Simulation summary

- CuSc2NpO8 in C2/m, 237Np Mössbauer spectroscopy: r²SCAN neptunium isomer shift referenced to NpAl2 -82 mm/s